First-principles data

According to MACE-MPA-0 (machine-learned potential), InGa₄P₂Bi₃ (space group #119) has an isotropic shear modulus μ (Hill approximation) of 19.00 GPa, an aggregate Young's modulus Y (VRH) of 50.67 GPa, a C11 of 76.66 GPa, a C12 of 31.01 GPa, a C13 of 44.09 GPa and a C33 of 64.31 GPa. According to SevenNet-0 (machine-learned potential), YGaB2O6 (space group R-3) has an isotropic shear modulus μ (Hill approximation) of 64.17 GPa, an aggregate Young's modulus Y (VRH) of 168.2 GPa, a C11 of 294.8 GPa, a C12 of 121.8 GPa, a C13 of 91.77 GPa and a C33 of 182.5 GPa. According to MACE-MPA-0 (machine-learned potential), SnHfZn₂O₆ (space group #146) has an isotropic shear modulus μ (Hill approximation) of 33.73 GPa, an aggregate Young's modulus Y (VRH) of 94.24 GPa, a highest Γ-point phonon frequency of the simulation cell of 625.2 cm⁻¹, an enthalpy of mixing ΔH_mix from the R3̄ end members ZnSnO₃ and ZnHfO₃ of 28.36 meV/atom, a Poisson's ratio (Hill) of 0.397 and a longitudinal wave velocity of the polycrystalline aggregate of 5.200 km s⁻¹. According to MACE-MPA-0 (machine-learned potential), Lu₆As₂PSb₃ (space group #12) has an isotropic shear modulus μ (Hill approximation) of 43.30 GPa, an aggregate Young's modulus Y (VRH) of 108.0 GPa, a Poisson's ratio (Hill) of 0.247, a longitudinal wave velocity of the polycrystalline aggregate of 3.829 km s⁻¹, a transverse acoustic velocity v_T in polycrystalline form of 2.220 km s⁻¹ and an elastic-constant Debye temperature T_D of 250.4 K. According to PET-OMAD-S (machine-learned potential), SrScCuTe3 (space group Cmcm) has an isotropic shear modulus μ (Hill approximation) of 17.42 GPa, an aggregate Young's modulus Y (VRH) of 45.90 GPa, a Poisson's ratio (Hill) of 0.317, a longitudinal wave velocity of the polycrystalline aggregate of 3.296 km s⁻¹, a transverse acoustic velocity v_T in polycrystalline form of 1.705 km s⁻¹ and an elastic-constant Debye temperature T_D of 190.0 K. At the PET-OMat-S (machine-learned potential) level, NbAsP (space group #129) shows an isotropic shear modulus μ (Hill approximation) of 85.67 GPa, an aggregate Young's modulus Y (VRH) of 215.1 GPa, a C11 of 237.6 GPa, a C12 of 114.5 GPa, a C13 of 81.18 GPa and a C33 of 290.1 GPa. According to PET-OMat-S (machine-learned potential), Mn₈Co (space group #139) (remark: not the ground state) has an isotropic shear modulus μ (Hill approximation) of 81.53 GPa, an aggregate Young's modulus Y (VRH) of 191.6 GPa, a C11 of 241.0 GPa, a C12 of -25.97 GPa, a C13 of 74.61 GPa and a C33 of 156.9 GPa. At the PET-OMat-S (machine-learned potential) level, Al₉Ni₂Ti (space group #2) shows an isotropic shear modulus μ (Hill approximation) of 46.23 GPa, an aggregate Young's modulus Y (VRH) of 120.7 GPa, a highest Γ-point phonon frequency of the simulation cell of 381.5 cm⁻¹, a Poisson's ratio (Hill) of 0.305, a longitudinal wave velocity of the polycrystalline aggregate of 6.579 km s⁻¹ and a transverse acoustic velocity v_T in polycrystalline form of 3.482 km s⁻¹. According to PET-OMAD-S (machine-learned potential), SnSi₂Ge₃ (space group #8) has an isotropic shear modulus μ (Hill approximation) of 35.03 GPa, an aggregate Young's modulus Y (VRH) of 89.14 GPa, a Poisson's ratio (Hill) of 0.273, a Vickers hardness predicted by an empirical model of 5.289 GPa, a longitudinal wave velocity of the polycrystalline aggregate of 4.912 km s⁻¹ and a transverse acoustic velocity v_T in polycrystalline form of 2.747 km s⁻¹. At the MACE-MPA-0 (machine-learned potential) level, Ru₈Mo (space group #139) shows an isotropic shear modulus μ (Hill approximation) of 186.4 GPa, an aggregate Young's modulus Y (VRH) of 467.9 GPa, a C11 of 594.5 GPa, a C12 of 136.2 GPa, a C13 of 227.5 GPa and a C33 of 492.8 GPa. At the MACE-MPA-0 (machine-learned potential) level, Mn2W5 (space group C2/m) shows an isotropic shear modulus μ (Hill approximation) of 104.8 GPa, an aggregate Young's modulus Y (VRH) of 275.1 GPa, a Poisson's ratio (Hill) of 0.312, a longitudinal wave velocity of the polycrystalline aggregate of 4.830 km s⁻¹, a transverse acoustic velocity v_T in polycrystalline form of 2.526 km s⁻¹ and an elastic-constant Debye temperature T_D of 342.2 K. At the SevenNet-l3i5 (machine-learned potential) level, CdMg₄S₄Te (space group #87) shows an isotropic shear modulus μ (Hill approximation) of 35.53 GPa, an aggregate Young's modulus Y (VRH) of 90.79 GPa, a C11 of 110.8 GPa, a C12 of 40.28 GPa, a C13 of 45.78 GPa and a C33 of 130.6 GPa. According to PET-OMAD-S (machine-learned potential), CrMgSr₂O₆ (space group #87) has an isotropic shear modulus μ (Hill approximation) of 58.58 GPa, an aggregate Young's modulus Y (VRH) of 154.3 GPa, a Poisson's ratio (Hill) of 0.317, a longitudinal wave velocity of the polycrystalline aggregate of 6.557 km s⁻¹, a transverse acoustic velocity v_T in polycrystalline form of 3.393 km s⁻¹ and an elastic-constant Debye temperature T_D of 503.3 K. According to MACE-MPA-0 (machine-learned potential), ReCu₄Te₃Se (space group #8) has an isotropic shear modulus μ (Hill approximation) of 19.88 GPa, an aggregate Young's modulus Y (VRH) of 52.42 GPa, a Poisson's ratio (Hill) of 0.318, a longitudinal wave velocity of the polycrystalline aggregate of 3.176 km s⁻¹, a transverse acoustic velocity v_T in polycrystalline form of 1.640 km s⁻¹ and an elastic-constant Debye temperature T_D of 193.6 K. According to PET-OMAD-S (machine-learned potential), Sn2GeSi (space group R3m) has an isotropic shear modulus μ (Hill approximation) of 23.20 GPa, an aggregate Young's modulus Y (VRH) of 60.69 GPa, a C11 of 85.33 GPa, a C12 of 35.52 GPa, a C13 of 33.52 GPa and a C33 of 98.55 GPa. According to GAM, LiNa₃B₄C₄ (space group #187) has an isotropic shear modulus μ (Hill approximation) of 108.9 GPa, an aggregate Young's modulus Y (VRH) of 258.3 GPa, a C11 of 517.9 GPa, a C12 of 66.42 GPa, a C13 of -2.24 GPa and a C33 of 211.9 GPa. According to MACE-MPA-0 (machine-learned potential), Na2LiSbS4 (space group C2) has an isotropic shear modulus μ (Hill approximation) of 6.35 GPa, an aggregate Young's modulus Y (VRH) of 17.17 GPa, a highest Γ-point phonon frequency of the simulation cell of 446.8 cm⁻¹, a Poisson's ratio (Hill) of 0.353, a longitudinal wave velocity of the polycrystalline aggregate of 3.332 km s⁻¹ and a transverse acoustic velocity v_T in polycrystalline form of 1.589 km s⁻¹. At the GGA-PBEsol level, In₃MnSr (space group #221) shows an isotropic shear modulus μ (Hill approximation) of 26.10 GPa, an aggregate Young's modulus Y (VRH) of 67.04 GPa, a highest Γ-point phonon frequency of the simulation cell of 294.4 cm⁻¹, a maximum spin magnetic moment on a single atom of 2.354 Bohr magnetons, a Poisson's ratio (Hill) of 0.285 and a longitudinal wave velocity of the polycrystalline aggregate of 3.715 km s⁻¹. According to SevenNet-l3i5 (machine-learned potential), Ni₂MoZrGe₄ (space group #99) (remark: doubtful: it relaxed to a cell whose proportions differ from the given one's by over 8%) has an isotropic shear modulus μ (Hill approximation) of 53.56 GPa, an aggregate Young's modulus Y (VRH) of 142.3 GPa, a C11 of 198.4 GPa, a C12 of 103.0 GPa, a C13 of 109.1 GPa and a C33 of 207.8 GPa. According to PET-OMAD-S (machine-learned potential), HfAl₂MgN₄ (space group #10) has an isotropic shear modulus μ (Hill approximation) of 150.8 GPa, an aggregate Young's modulus Y (VRH) of 371.6 GPa, a highest Γ-point phonon frequency of the simulation cell of 720.2 cm⁻¹, a Poisson's ratio (Hill) of 0.233, a longitudinal wave velocity of the polycrystalline aggregate of 8.013 km s⁻¹ and a transverse acoustic velocity v_T in polycrystalline form of 4.730 km s⁻¹. At the MACE-MPA-0 (machine-learned potential) level, Rh₄As₄Te₃Se (space group #146) shows an isotropic shear modulus μ (Hill approximation) of 65.02 GPa, an aggregate Young's modulus Y (VRH) of 164.8 GPa, a C11 of 196.4 GPa, a C12 of 69.09 GPa, a C13 of 82.53 GPa and a C33 of 204.0 GPa. According to r²SCAN, Nb₃TaAs₄ (space group #5) has an isotropic shear modulus μ (Hill approximation) of 98.01 GPa, an aggregate Young's modulus Y (VRH) of 248.0 GPa, a highest Γ-point phonon frequency of the simulation cell of 287.4 cm⁻¹, an enthalpy of mixing ΔH_mix from the I41md end members NbAs and TaAs of -1.644 meV/atom, a Poisson's ratio (Hill) of 0.265 and a longitudinal wave velocity of the polycrystalline aggregate of 5.839 km s⁻¹. According to PET-MAD-S 1.6 (machine-learned potential), PbAg₂GeS₂Se₂ (space group #5) has an isotropic shear modulus μ (Hill approximation) of 12.07 GPa, an aggregate Young's modulus Y (VRH) of 32.33 GPa, a Poisson's ratio (Hill) of 0.339, a longitudinal wave velocity of the polycrystalline aggregate of 2.860 km s⁻¹, a transverse acoustic velocity v_T in polycrystalline form of 1.410 km s⁻¹ and an elastic-constant Debye temperature T_D of 162.2 K. According to vdW-DF-cx, Ba₄SbTe₂Cl (space group #139) has an isotropic shear modulus μ (Hill approximation) of 18.18 GPa, an aggregate Young's modulus Y (VRH) of 45.88 GPa, a C11 of 85.25 GPa, a C12 of 7.89 GPa and a C13 of 8.16 GPa.